Task: estimate the PBEsol+DMFT result for IrCoCuAl (F-43m, No. 216).
Answer: electronic heat capacity coefficient γ 19.908 mJ/(mol K²)

Task: estimate the r²SCAN, harmonic result for YbGa2 (P63/mmc).
Answer: ratio of the lowest phonon gap's upper edge to its lower (1 if there is no gap) by r2SCAN 1, zero-point energy by r2SCAN 23.8 meV per atom and vibrational entropy at 298 K by r2SCAN 119.1 J/(mol K)